[r2SCAN+rVV10] CaSn₂Te₄ (Cmcm): sunlight absorbed by an opaque piece = 50 %, daylight through a 10 nm film = 25 %, width of hyperbolic range = 0.00 eV, mean interband ε2 from 800 to 2500 nm = 27
[DFT-r2SCAN] Sc₄GaGeN (Cmcm): sunlight absorbed by an opaque piece = 50 %, daylight through a 10 nm film = 33 %, width of hyperbolic range = 0.00 eV, mean interband ε2 from 800 to 2500 nm = 25
[DFT-r2SCAN] Y₃ScSi₂C (Immm): sunlight absorbed by an opaque piece = 54 %, daylight through a 10 nm film = 27 %, width of hyperbolic range = 0.00 eV, mean interband ε2 from 800 to 2500 nm = 18
[r2SCAN+rVV10] SrSb₂ (Pnma): sunlight absorbed by an opaque piece = 54 %, daylight through a 10 nm film = 24 %, width of hyperbolic range = 0.00 eV, mean interband ε2 from 800 to 2500 nm = 11
[DFT-r2SCAN] La5Pb3Sb (P63/mcm): sunlight absorbed by an opaque piece = 52 %, daylight through a 10 nm film = 27 %, width of hyperbolic range = 0.00 eV, mean interband ε2 from 800 to 2500 nm = 26
[r2SCAN+rVV10] La4Bi2SbP (P2/m): sunlight absorbed by an opaque piece = 62 %, daylight through a 10 nm film = 42 %, width of hyperbolic range = 0.00 eV, mean interband ε2 from 800 to 2500 nm = 12
[r2SCAN+rVV10] Ba₂AuAs₂ (C2/m): sunlight absorbed by an opaque piece = 61 %, daylight through a 10 nm film = 33 %, width of hyperbolic range = 0.00 eV, mean interband ε2 from 800 to 2500 nm = 5.3
[DFT-r2SCAN] SrPb₂PtO₆ (P2₁/c): sunlight absorbed by an opaque piece = 75 %, daylight through a 10 nm film = 76 %, width of hyperbolic range = 0.02 eV, mean interband ε2 from 800 to 2500 nm = 6.8